Simulation summary

Calculations on the Mn-Co-Tl compound Mn2Co3Tl (Cmmm) with PET-OMat-S (machine-learned potential) yield a lowest zone-centre optic mode frequency (negative when imaginary) of 72.66 cm^-1.

With PBEsol, we obtain for palladium nickel phosphide (PdNiP) (P-62m) an electronic DOS in a window of about ±0.2 eV centered on the Fermi energy of 0.636 states/eV per atom.